Computed values

According to HSE06 + SOC, the AlAs1−xSbx (x = 0.125)/indium arsenide heterojunction, pseudomorphic on InP(001) has a barrier height for electrons going from the first layer to the second layer of -0.839 eV, a barrier height for holes going from the first layer to the second layer of -0.379 eV, a calculated bandgap of the first layer of 1.537 eV and a calculated bandgap of the second layer of 0.319 eV.

According to HSE06 + SOC, the silicon/Si1−xGex (x = 0.40625) heterojunction, pseudomorphic on Si(110) has a barrier height for electrons going from the first layer to the second layer of 0.0953 eV, a barrier height for holes going from the first layer to the second layer of -0.445 eV, a calculated bandgap of the first layer of 1.12 eV and a calculated bandgap of the second layer of 0.772 eV.

According to a dielectric-dependent hybrid + SOC, the potassium niobate/lanthanum gallate heterojunction, pseudomorphic on KNbO3(001) (remark: this method failed a lab check: barrier for electrons) has a barrier height for electrons going from the first layer to the second layer of 2.402 eV.

At the HSE06 + SOC level, the AlxGa1−xSb (x = 0.8125)/aluminum antimonide heterojunction, pseudomorphic on GaSb(001) shows a barrier height for electrons going from the first layer to the second layer of -0.002 eV, a barrier height for holes going from the first layer to the second layer of 0.087 eV, a calculated bandgap of the first layer of 1.371 eV and a calculated bandgap of the second layer of 1.456 eV.